Calculated properties

DFT (PBE) run on Al₄Cu₁₅ (P4/mmm) finished: volume of the conventional unit cell = 243.0 Å³, number of atoms in the cell = 19
r2SCAN meta-GGA run on C₃Hf₄Lu₂N₃ (P2/m) finished: volume of the conventional unit cell (Z = 1) = 150.6 Å³